Computed values

Formula, Theory, Remark, Result
orthorhombic La2TiO5(001) grown on cubic LaN(100), r2SCAN+rVV10 with HSE06 band edges, -, valence offset (film less substrate) -2.85 eV; conduction offset (film less substrate) 1.60 eV
NaCl-type LuN(100) grown on cubic MnSe(100), r2SCAN+rVV10 with HSE06 band edges, -, valence offset (film less substrate) -0.22 eV; conduction offset (film less substrate) -1.35 eV
cubic InSb(100) grown on cubic BaSnO3(100), r2SCAN+rVV10 with HSE06 band edges, -, valence offset (film less substrate) 2.83 eV; conduction offset (film less substrate) 0.332 eV
orthorhombic ThS2(011) grown on cubic Ge(110), r2SCAN+rVV10 with HSE06 band edges, -, valence offset (film less substrate) -1.85 eV; conduction offset (film less substrate) -0.877 eV
I41/amd HfSiO4(110) on Fm-3m CaTe(100), r2SCAN+rVV10 with HSE06 band edges, -, valence offset (film less substrate) -4.51 eV; conduction offset (film less substrate) 0.75 eV
I4/mmm Ca4P2O(001) on F-43m InSb(110), r2SCAN+rVV10 with HSE06 band edges, -, valence offset (film less substrate) -0.68 eV
"tetragonal AlInP2(100) [zincblende (110)] grown on tetragonal Cs2HgO2(101), lattice match 4", r2SCAN+rVV10 with HSE06 band edges, -, valence offset (film less substrate) 0.0966 eV; conduction offset (film less substrate) -1.12 eV
P63/mmc MoSe2(0001) on R-3 CrGeTe3(0001), r2SCAN+rVV10 with HSE06 band edges, -, valence offset (film less substrate) -0.323 eV
"B3 BeTe(110) grown on cubic NaCl(100), lattice match 2", r2SCAN+rVV10 with HSE06 band edges, -, valence offset (film less substrate) 2.14 eV; conduction offset (film less substrate) -2.16 eV
Fm-3m CsH(100) on F-43m BAs(110), r2SCAN+rVV10 with HSE06 band edges, -, valence offset (film less substrate) 0.59 eV; conduction offset (film less substrate) 2.06 eV
tetragonal SrHCl(001) grown on ilmenite-type CaSnO3(01-12), r2SCAN+rVV10 with HSE06 band edges, -, valence offset (film less substrate) 0.98 eV; conduction offset (film less substrate) 1.22 eV
"cubic AlSb(111)B grown on cubic InP(111)A, lattice match 3", r2SCAN+rVV10 with HSE06 band edges, not checked against measurements, valence offset (film less substrate) 0.75 eV; conduction offset (film less substrate) 0.92 eV
Pnma YFeO3(100) on Fd-3m C(100), r2SCAN+rVV10 with HSE06 band edges, -, valence offset (film less substrate) -1.17 eV; conduction offset (film less substrate) -2.85 eV
monoclinic La2SiO5(10-1) grown on cubic ZrO2(110), r2SCAN+rVV10 with HSE06 band edges, -, valence offset (film less substrate) -0.07 eV; conduction offset (film less substrate) 1.18 eV
P3m1 CuScS2(11-20) on Ibam SiSe2(100), r2SCAN+rVV10 with HSE06 band edges, -, valence offset (film less substrate) 1.33 eV; conduction offset (film less substrate) 0.522 eV
rhombohedral MnTiO3(01-12) grown on orthorhombic Ge2ON2(110), r2SCAN+rVV10 with HSE06 band edges, -, valence offset (film less substrate) 1.34 eV; conduction offset (film less substrate) 0.236 eV
tetragonal Ga2AsP(100) [zincblende (110)] grown on tetragonal AlInP2(100) [zincblende (110)], r2SCAN+rVV10 with HSE06 band edges, -, valence offset (film less substrate) 0.499 eV; conduction offset (film less substrate) 0.0723 eV
R-3m NiBr2(0001) on R-3m SrCeN2(10-14), r2SCAN+rVV10 with HSE06 band edges, -, valence offset (film less substrate) -1.77 eV; conduction offset (film less substrate) -0.46 eV
"F-43m CdS(110) on P-4m2 InGaAs2(112) [zincblende (110)], fit 2", r2SCAN+rVV10 with HSE06 band edges, not checked against measurements, valence offset (film less substrate) -1.45 eV; conduction offset (film less substrate) 0.10 eV
tetragonal ZnSnP2(110) grown on cubic SiGe(110), HSE06, not checked against measurements, valence offset (film less substrate) -0.64 eV
orthorhombic CoAsS(010) grown on cubic ZnSe(100), r2SCAN+rVV10 with HSE06 band edges, -, valence offset (film less substrate) 0.24 eV; conduction offset (film less substrate) -0.32 eV
"I-42d CdSiAs2(110) on I-42d AgInS2(110), fit 3", r2SCAN+rVV10 with HSE06 band edges, this method missed its lab check, valence offset (film less substrate) 0.62 eV; conduction offset (film less substrate) 0.62 eV
B3 BeTe(110) grown on cubic Mg3NF3(100), r2SCAN+rVV10 with HSE06 band edges, -, valence offset (film less substrate) 2.10 eV; conduction offset (film less substrate) -1.00 eV
P-3m1 HfSe2(0001) on F-43m CdTe(110), r2SCAN+rVV10 with HSE06 band edges, -, valence offset (film less substrate) -0.34 eV; conduction offset (film less substrate) -0.64 eV
P-3m1 Mg3Sb2(0001) on F-43m ZnS(100), r2SCAN+rVV10 with HSE06 band edges, -, valence offset (film less substrate) 2.16 eV; conduction offset (film less substrate) -0.722 eV
cubic SrO(100) grown on monoclinic AlNbO4(001), r2SCAN+rVV10 with HSE06 band edges, -, valence offset (film less substrate) 1.97 eV; conduction offset (film less substrate) 1.63 eV
cubic ZnS(100) grown on tetragonal Cu2HgGeS4(001), r2SCAN+rVV10 with HSE06 band edges, -, valence offset (film less substrate) -0.205 eV; conduction offset (film less substrate) 2.12 eV
cubic ThO2(111) grown on cubic CaS(100), r2SCAN+rVV10 with HSE06 band edges, -, valence offset (film less substrate) -1.72 eV; conduction offset (film less substrate) 0.914 eV
tetragonal InGaP2(100) [zincblende (110)] grown on cubic ZnSe(110), r2SCAN+rVV10 with HSE06 band edges, not checked against measurements, valence offset (film less substrate) 0.59 eV; conduction offset (film less substrate) 0.02 eV
R-3 NiTiO3(0001) on P-421m BaSe3(100), r2SCAN+rVV10 with HSE06 band edges, -, valence offset (film less substrate) 0.15 eV; conduction offset (film less substrate) 2.46 eV
Immm LiC(112) on Fm-3m MgO(100), r2SCAN+rVV10 with HSE06 band edges, -, valence offset (film less substrate) -0.124 eV; conduction offset (film less substrate) -2.17 eV
"Fm-3m ZrO2(111) on F-43m BP(111)B, fit 2", r2SCAN+rVV10 with HSE06 band edges, -, valence offset (film less substrate) -3.21 eV; conduction offset (film less substrate) -0.166 eV